DFT-r2SCAN gives Ti2PdAl in Cmmm a unscreened plasma energy of free electrons of 3.67 eV, a least unscreened plasma energy over polarisations of 2.84 eV, a lowest plasmon of 15.71 eV, a plasmonic quality −ε1/ε2 at 633 nm of 0.16, a sunlight absorbed by an opaque piece of 40 % and a daylight through a 10 nm film of 26 %. DFT-r2SCAN predicts that monoclinic Ta9Nb2 in C2/m, monoclinic has a unscreened plasma energy of free electrons of 7.50 eV, a least unscreened plasma energy over polarisations of 7.32 eV, a lowest plasmon of 22.39 eV, a plasmonic quality −ε1/ε2 at 633 nm of 0.54, a sunlight absorbed by an opaque piece of 32 % and a daylight through a 10 nm film of 42 %.